Simulation summary

Calculations on hexagonal BaMgAu [P-6m2] with SG4 yield a calculated energy band gap of 0.0 eV. Calculations on orthorhombic Zr3GeP [Cmcm] with rev-vdW-DF2 yield a density of electronic states g(E) within roughly 0.4 eV on either side of the Fermi level of 0.616 states/eV per atom.